Computed values

Task: estimate the DFT-r2SCAN result for V₅Ru₆Ga (Cmmm).
Answer: net magnetization 0.2 μB per atom

Task: estimate the DFT-r2SCAN result for WFe₄Ni (F4̄3m).
Answer: logarithmic derivative of the magnetic moment with respect to volume 2.60 and bulk modulus −V(∂P/∂V) 149 GPa